First-principles data

PET-OMat-S (machine-learned potential) gives SrNiCuZn (space group R3m) a cell volume V (hexagonal axes) of 244.6 Å³, a number of formula units Z of 3 and a volume per atom of 20.38 Å³.
r²SCAN predicts that Pd₂Pt (space group I4/mmm) has a conventional cell volume of 90.42 Å³ and a number of formula units Z of 2.
PBE0 predicts that SrLa₂UO₇ (space group Cmcm) has a volume of the conventional unit cell (Z = 4) of 720.3 Å³ and a volume per atom of 16.37 Å³.
HSE06 predicts that Sc₄SbP₂S (space group Cmmm) has a conventional cell volume (16 atoms) of 318.0 Å³.
vdW-DF gives ScV5 (space group Cmmm) a unit cell volume (12 atoms) of 185.5 Å³ and a volume per atom of 15.46 Å³.
SevenNet-l3i5 (machine-learned potential) predicts that Ga₃AlN₂As₂ (space group P4̄m2) (remark: doubtful: it relaxed to a cell whose proportions differ from the given one's by over 8%) has a conventional cell volume (8 atoms) of 131.2 Å³.
r²SCAN gives IrPt (space group R3̄m) a conventional cell volume (hexagonal axes) of 177.8 Å³, a number of atoms in the cell of 12 and a volume per atom of 14.82 Å³.
PET-OMAD-S+D3(BJ) (machine-learned potential) predicts that BaMgS2 (space group R-3m) has a unit cell volume (hexagonal axes) of 275.8 Å³ and a number of atoms in the cell of 12.
r²SCAN predicts that Er2ZrS5 (space group Pnma) has a conventional cell volume of 639.0 Å³, a number of atoms in the cell of 32 and a volume per atom of 19.97 Å³.
r²SCAN predicts that TlV2S4 (space group Imm2) has a unit cell volume of 294.0 Å³, a number of atoms in the cell of 14 and a volume per atom of 21.00 Å³.
BEEF-vdW gives Ti₃Co₂NiSi₃ (space group P3m1) a unit cell volume (9 atoms) of 131.6 Å³.
PBE+D3 gives caesium dihydrogen phosphate (CsH₂PO₄) (space group P2₁/m) a unit cell volume (16 atoms) of 234.7 Å³.
LDA predicts that MoTi₃C₄ (space group I4/mmm) has a volume of the conventional unit cell of 155.7 Å³, a number of atoms in the cell of 16 and a volume per atom of 9.729 Å³.
r²SCAN predicts that cesium dihydrogen phosphite (CsH₂PO₃) (space group P2₁/c) has a unit cell volume (Z = 8) of 906.1 Å³ and a volume per atom of 16.18 Å³.
PBEsol predicts that TlPbGeO₃F (space group P6̄m2) has a unit cell volume of 136.5 Å³, a number of formula units Z of 1 and a volume per atom of 19.50 Å³.
r²SCAN predicts that ZnY₂ScN (space group P4/mmm) has a volume of the unit cell (5 atoms) of 100.3 Å³.